The Cd_Se defect in trigonal ordered Mg0.5Cd0.5Se (space group P3m1) (at (0, 0, 0.63) on Wyckoff site 1a, growth optimized to form this defect) was studied in r2SCAN+rVV10 with HSE06 band edges, where its formation energy with Fermi level in mid gap equals 1.60 eV. Within r2SCAN with HSE06 band edges, La on Ca's site in KCaF3 (space group Pnma) (in the growth that favours it most) is found to have a formation energy with Fermi level in mid gap of -1.94 eV. The N_Se defect in tetragonal Ga2SbSe4 (space group P4/nnc) (at the defect's most favorable μ limit) was studied in r2SCAN+rVV10 with HSE06 band edges, where its formation energy with Fermi level in mid gap equals 1.87 eV. The P_Si defect in tetragonal MgAl2SiN4 (space group I-42m) (at the defect's most favorable μ limit) was studied in r2SCAN with HSE06 band edges, where its formation energy with Fermi level in mid gap equals -0.79 eV. Nb on Te's site in Ag2TeS3 (space group Cc) (in the growth that favours it most) was studied in r2SCAN with HSE06 band edges, where its formation energy with Fermi level in mid gap equals 1.32 eV. Mo on Zn's site in ZnMo2O7 (space group P21) (in the growth that favours it most) was studied in r2SCAN with HSE06 band edges, where its formation energy with Fermi level in mid gap equals 1.91 eV. Within r2SCAN with HSE06 band edges, interstitial H in Sc6TeO12 (space group R-3) (in the growth that favours it most) is found to have a formation energy with Fermi level in mid gap of 0.82 eV. Within r2SCAN+rVV10 with HSE06 band edges, the Zr_Sc defect in rhombohedral Cs2LiScCl6 (space group R-3m) (Wyckoff site 3b, x = 0, y = 0, z = 0.5, growth conditions minimizing the defect formation energy) (remark: further charges may be stable) is found to have a formation energy with Fermi level in mid gap of -1.11 eV. The H_i defect in wadeite (K2ZrSi3O9) (at the defect's most favorable μ limit) was studied in r2SCAN with HSE06 band edges, where its formation energy with Fermi level in mid gap equals 1.23 eV. The Ba_Cd defect in CaAl2Si2-type BaCd2As2 (space group P-3m1) (at the defect's most favorable μ limit) was studied in r2SCAN+rVV10 with HSE06 band edges, where its formation energy with Fermi level in mid gap equals 1.65 eV. Within r2SCAN with HSE06 band edges, the v_O defect in high-temperature clinoenstatite (MgSiO3) (space group C2/c) (at (0.12, 0.25, 0.16), Wyckoff 8f, defect E_form minimized over allowed chemical potentials) (remark: further charges may be stable) is found to have a formation energy with Fermi level in mid gap of 1.27 eV. Within r2SCAN+rVV10 with HSE06 band edges, Te vacancy in Sr3TeS2 (space group Immm) (in the growth that favours it most) (remark: further charges may be stable) is found to have a formation energy with Fermi level in mid gap of -0.69 eV. Within r2SCAN with HSE06 band edges, the Si_Al defect in LuAG (Lu3Al5O12) (position 24d, fractional coordinates 0.38, 0, 0.25, growth limit with the lowest E_form for this defect) (remark: further charges may be stable) is found to have a formation energy with Fermi level in mid gap of -1.09 eV. Se vacancy in CdZn4Se5 (space group I-4m2) (site 4f at 0 0.5 0.06, in the growth that favours it most) was studied in r2SCAN with HSE06 band edges (remark: further charges may be stable), where its formation energy with Fermi level in mid gap equals 1.36 eV. The H_i defect in orthorhombic Ca2Ge (at the defect's most favorable μ limit) was studied in r2SCAN with HSE06 band edges, where its formation energy with Fermi level in mid gap equals 0.64 eV. Interstitial O in TiAs2O7 (space group C2/c) (in the growth that favours it most) was studied in r2SCAN with HSE06 band edges, where its formation energy with Fermi level in mid gap equals 3.49 eV. Within r2SCAN+rVV10 with HSE06 band edges, the N_i defect in FeOCl-type TiNBr (at the chemical potentials of the host's decomposition phases) (remark: further charges may be stable) is found to have a formation energy with Fermi level in mid gap of 2.59 eV. The Ba_Rb defect in hexagonal Rb3Sb (4f site at (1/3, 2/3, 0.58), at the chemical potential limit minimizing the defect formation energy) was studied in r2SCAN+rVV10 with HSE06 band edges, where its formation energy with Fermi level in mid gap equals 0.00 eV. Within r2SCAN with HSE06 band edges, interstitial O in ZrSi2O6 (space group C2/c) (in the growth that favours it most) is found to have a formation energy with Fermi level in mid gap of 2.71 eV. Within r2SCAN with HSE06 band edges, F on S's site in PrHo3S6 (space group P21/m) (site 2e at 0.48 0.25 0.11, in the growth that favours it most) (remark: further charges may be stable) is found to have a formation energy with Fermi level in mid gap of -0.36 eV. The F_Se defect in monoclinic Cu2ZnSiSe2S2 (space group C2) (at the defect's most favorable μ limit) was studied in r2SCAN with HSE06 band edges, where its formation energy with Fermi level in mid gap equals 1.73 eV. Within r2SCAN with HSE06 band edges, P on Si's site in LiSi2N3 (space group Cmc21) (in the growth that favours it most) (remark: further charges may be stable) is found to have a formation energy with Fermi level in mid gap of 1.12 eV. The Eu_Zn defect in trigonal Mg2ZnP2 (space group P3m1) (at the defect's most favorable μ limit) was studied in r2SCAN with HSE06 band edges, where its formation energy with Fermi level in mid gap equals 2.24 eV. Within r2SCAN with HSE06 band edges, As on P's site in AlGeP (space group P3m1) (site 1c at 2/3 1/3 0.41, in the growth that favours it most) is found to have a formation energy with Fermi level in mid gap of 0.15 eV.